Calculated properties

Formula & Symmetry & Functional & K$_0$ [GPa] \\
\hline
PbTe$_2$Zn & P4/mmm & optB88-vdW & 47 \\
NdAgThTe4 & P2/m & r²SCAN+rVV10 & 27 \\
AgAu$_3$In$_3$Sb$_2$ & I-4m2 & PET-OMAD-S (machine-learned potential) & 77 \\
Cl$_4$CsInZn & P2$_1$/m & r²SCAN+rVV10 & 17 \\
LiNbS$_2$ & P-6m2 & DFT-PBEsol & 88 \\
trigonal C$_5$V$_6$ & - & DFT-r2SCAN & 250 \\
AlCu$_2$SiZn$_4$ & P-6m2 & DFT-PBEsol & 104 \\
MnGa2S4 & I-4 & DFT-r2SCAN & 45 \\
AlAu$_6$Y & C2/m & DFT-r2SCAN & 124 \\
BaS$_2$Zn & Pnma & r²SCAN+rVV10 & 48 \\
AlFO$_3$Te & P2$_1$/c & DFT-r2SCAN & 90 \\
BaGeIn$_2$Mg & Imm2 & PET-OMat-S (machine-learned potential) & 35 \\